DFT results

Compound & Symmetry & Theory & Remark & Result \\
\hline
AlLaPt & P4/nmm, #129 & DFT-PBEsol & - & cell volume V 129.0 Å³; number of formula units Z 2 \\
B$_{6}$N$_{5}$Sb & R32, #155 & rev-vdW-DF2 & - & volume of the unit cell (hexagonal axes) 390.5 Å³; number of atoms in the cell 36; volume per atom 10.85 Å³ \\
Y2CoCdC & P4/mmm & DFT (r2SCAN) & - & unit cell volume 94.95 Å³; number of formula units Z 1 \\
Ca$_{2}$PdH$_{4}$ & I4/mmm, #139 & PET-MAD-S 1.6 (machine-learned potential) & - & volume of the conventional unit cell 173.3 Å³; number of atoms in the cell 14; volume per atom 12.38 Å³ \\
HfMoN2 & P312 & hybrid DFT (HSE06) & - & volume of the unit cell (Z = 3) 129.2 Å³ \\
MoAg$_{3}$ & Pmmm, #47 & PET-OMat-S (machine-learned potential) & - & unit-cell volume (4 atoms) 68.64 Å³; volume per atom 17.16 Å³ \\
Sc3Sb2Se & Immm & DFT-PBEsol & - & cell volume V 274.2 Å³; number of formula units Z 2; volume per atom 22.85 Å³ \\
Ru3Ir2Ni & P3m1 & DFT (r2SCAN) & - & unit cell volume (6 atoms) 80.03 Å³ \\
Au2TiIn & Fm-3m & DFT (r2SCAN) & - & volume of the unit cell 289.3 Å³; number of formula units Z 4 \\
BaAu$_{2}$PbTe$_{4}$ & I222, #23 & LC-ωPBE & doubtful: the cell isn't fully relaxed & unit-cell volume (16 atoms) 555.2 Å³ \\
YCu$_{7}$O$_{12}$ & Im$\bar{3}$, #204 & DFT (r2SCAN) & - & unit-cell volume (40 atoms) 377.2 Å³ \\
AuSc$_{16}$Mo$_{7}$O$_{48}$ & Fmmm, #69 & DFT (r2SCAN) & - & unit cell volume 3375 Å³; number of formula units Z 4; volume per atom 11.72 Å³ \\
La$_{4}$Zn$_{3}$Ga & R$\bar{3}$m, #166 & DFT-PBEsol & - & unit cell volume (hexagonal axes) 604.5 Å³; number of atoms in the cell 24; volume per atom 25.19 Å³ \\
La$_{2}$CO & R$\bar{3}$m, #166 & DFT (r2SCAN) & - & cell volume V (hexagonal axes) 231.8 Å³; number of formula units Z 3 \\
MgSn$_{2}$Zn$_{4}$O$_{7}$ & R3m, #160 & DFT (r2SCAN) & - & unit cell volume (hexagonal axes, 42 atoms) 559.1 Å³; volume per atom 13.31 Å³ \\
In$_{4}$NAs$_{3}$ & P3m1, #156 & HISS & - & cell volume V (8 atoms) 195.3 Å³ \\
AgLi & I4$_{1}$/amd, #141 & DFT-PBEsol & - & unit cell volume (Z = 4) 124.3 Å³ \\
Pt$_{5}$ZnSi & P4/mmm, #123 & DFT (r2SCAN) & - & unit cell volume (Z = 1) 106.1 Å³; volume per atom 15.16 Å³ \\
AuCu$_{3}$Zn$_{4}$ & P4/mmm, #123 & r²SCAN+SOC & - & volume of the unit cell (Z = 1) 106.1 Å³ \\
KIn$_{3}$C$_{2}$ & Immm, #71 & DFT (r2SCAN) & - & unit cell volume 1125 Å³; number of formula units Z 8; volume per atom 23.44 Å³ \\
BaAg$_{2}$S$_{2}$ & Pnma, #62 & DFT (r2SCAN) & - & cell volume V (Z = 4) 469.6 Å³; volume per atom 23.48 Å³ \\
Ti3Ta5 & P4/mmm & MACE-MPA-0 (machine-learned potential) & doubtful: it relaxed to a cell whose proportions differ from the given one's by over 8% & cell volume V 142.0 Å³; number of atoms in the cell 8; volume per atom 17.75 Å³ \\
δ-molybdenum mononitride & P6$_{3}$mc, #186 & revPBE+D3 & - & cell volume 156.3 Å³; number of formula units Z 8 \\
ditungsten nitride & P6$_{3}$/mmc, #194 & DFT-PBEsol & - & unit cell volume (Z = 2) 71.83 Å³ \\